DFT results

- MoHf<sub>2</sub>O<sub>7</sub> in No. 2: r2SCAN+rVV10 mass per unit volume 7.96 g/cm^3, signed distance to the hull of all other phases (positive above) 117 meV atom⁻¹, cohesive energy E<sub>c</sub> 6.97 eV atom⁻¹